DFT results

At the r2SCAN meta-GGA level, LaPd5Sb (R-3) shows an elastic constant C11 of 181 GPa, an elastic constant C12 of 134 GPa, an elastic constant C13 of 79.1 GPa, an elastic constant C33 of 242 GPa, an elastic constant C44 of 26.5 GPa and an elastic constant C14 of -2.0 GPa.
At the r2SCAN meta-GGA level, La₂O₂(CO₃) (C2/c) shows an elastic constant C46 of 0.3 GPa.